Pd4InSb3(010) surface (Imm2), thickness t = 11.2 Å
functional: r²SCAN
remark: doubtful: the cells may differ in a second way, such as a distortion that only some of them made, so their differences needn't come from the stated change
slab thickness between the outermost nuclei: 11.08 Å